Simulation summary

| formula | space group | functional | result |
|---|---|---|---|
| Rb2CdF2Cl2 | I4/mmm | r²SCAN+D4 | unit cell volume (14 atoms) 328.5 Å³ |
| Si7C | Amm2 | GFN1-xTB (tight binding) | unit-cell volume 305.3 Å³; number of formula units Z 2 |
| ordered Ta2Si0.25Ge0.75 | P422 | MACE-MPA-0 (machine-learned potential) | cell volume V (12 atoms) 200.3 Å³; volume per atom 16.69 Å³ |
| molybdenum monocarbide (MoC) | P6_3/mmc | DFT-PBE | unit cell volume (Z = 2) 41.95 Å³; volume per atom 10.49 Å³ |
| Ca2ScPd4Ge3 | P-4m2 | DFT-HSE06 | volume of the unit cell (Z = 1) 194.6 Å³; volume per atom 19.46 Å³ |
| GdTeBr | Pmmn | DFT-r2SCAN | unit-cell volume 222.8 Å³; number of formula units Z 2; volume per atom 37.14 Å³ |
| InSe | Cmcm | rev-vdW-DF2 | volume of the conventional unit cell (16 atoms) 481.1 Å³; volume per atom 30.07 Å³ |
| Sn3Zn2O5 | R-3m | DFT-PBEsol | cell volume V (hexagonal axes) 393.8 Å³; number of atoms in the cell 30 |
| CsMgF3 | Pm-3m | r²SCAN0 | volume of the conventional unit cell (Z = 1) 72.50 Å³; volume per atom 14.50 Å³ |
| KBiSe2 | R-3m | DFT-r2SCAN | unit cell volume (hexagonal axes) 366.5 Å³; number of atoms in the cell 12 |
| TiWSi4 | Amm2 | DFT-PBE | unit-cell volume (12 atoms) 169.3 Å³; volume per atom 14.11 Å³ |
| zirconium(IV) selenide (ZrSe2) | P4_2/nmc | DFT-PBEsol | volume of the unit cell (6 atoms) 139.7 Å³ |
| Ta2RuGe2 | P4/mbm | PET-OMat-S (machine-learned potential) | unit cell volume (10 atoms) 161.9 Å³ |
| cubic boron antimonide | - | optB88-vdW | conventional cell volume (8 atoms) 147.1 Å³ |
| SnSiO4 | P-421m | rigid-ion Morse (force field) | unit cell volume (12 atoms) 121.0 Å³ |
| Sc2Rh4InAl | P4/mmm | BEEF-vdW | volume of the unit cell 128.6 Å³; number of formula units Z 1 |